{"formula": "orthorhombic Li3IrH6", "sg": "Pnma", "case": "electrons in the conduction band", "xc": "r²SCAN + SOC", "Seebeck coefficient at 300 K (doping 1e+18 per cm³) [μV/K]": -478, "Seebeck coefficient at 300 K (doping 1e+19 per cm³) [μV/K]": -283, "Seebeck coefficient at 300 K (doping 1e+20 per cm³) [μV/K]": -110, "Seebeck coefficient at 300 K (doping 1e+21 per cm³) [μV/K]": -28}
{"formula": "1:2 ordered perovskite Ba3NiNb2O9", "case": "300 K", "xc": "r²SCAN+U", "lattice thermal conductivity within one 100 nm grain (a) [W/(m K)]": 3.8, "lattice thermal conductivity within one 100 nm grain (b) [W/(m K)]": 3.8, "lattice thermal conductivity within one 100 nm grain (c) [W/(m K)]": 3.2}